Compound, Space group, System, Method, Electronic specific-heat coefficient γ [mJ/(mol K²)]
orthorhombic Ta2TiC2, Immm, -, PBEsol+DMFT, 5.315
rhombohedral Co3Si2, R-3m, -, PBEsol+DMFT, 24.935
hexagonal AlCo3Sc2, P63/mmc, with the lattice vectors of Sc2Co3In, PBEsol+DMFT, 43.368
orthorhombic CoZrSi(001) slab, Pnma, film thickness 7.0 Å, PBEsol+DMFT, 11.232
tetragonal IrCo7, P4/mmm, -, PBEsol+DMFT, 283.12
trigonal Mo2TiCN2, P3m1, -, PBEsol+DMFT, 10.014
HfMo2Se2Te4, P-6m2, -, PBEsol+DMFT, 4.230
MoN, P63/mmc, -, PBEsol+DMFT, 1.922